Computed values

Formula; Space group; Case; Functional; Remark; Result
FeV6Sb3O24; R3, rhombohedral; -; r²SCAN+U; -; site moments (Fe) 4.02 μB
Pd3Cu12Au; P4/mmm, tetragonal; -; r²SCAN; -; "colour CIELAB (L*) 84; colour CIELAB (a*) 2; colour CIELAB (b*) 7; colour CIELAB (C*) 7"
α-quartz SiO2; P3221; C on O's site next to N on O's site; HSE; -; "metastable transition level above valence band (+2/+1) 0.35 eV; metastable transition level below conduction band (+2/+1) 7.43 eV"
Ga7AlSb4As4; Pm; (214) surface; r²SCAN+rVV10; -; surface energy 0.74 J/m²
ScGe2; Cmcm; -; DFT-LDA; -; "density 6.11 g/cm³; energy above competing phases -35 meV/atom; states at Fermi level 0.36 per eV per atom"
CoSi4; P3_121, trigonal; -; r²SCAN; -; nearest neighbours (Co–Si) 2.30 Å
AlHfSiOxNy glass (Al:Hf:Si = 76:17:7, O:N = 92:8); -; -; r²SCAN+rVV10; a learned potential made the glass; "density 4.556 g/cm³; Young's modulus 165.697 GPa; mean coordination of the cations 4.865; mean bond length 1.877 Å; formation energy -3.115 eV/atom"
InSb2S4Cl; C2/m, monoclinic; In vacancy; DD-RSH-CAM; further charges may be stable; "transition level above valence band (+3/+2) 0.54 eV; transition level below conduction band (+3/+2) 1.78 eV; transition level above valence band (+2/+1) 0.84 eV; transition level below conduction band (+2/+1) 1.47 eV; transition level above valence band (+1/-3) 1.28 eV; transition level below conduction band (+1/-3) 1.03 eV"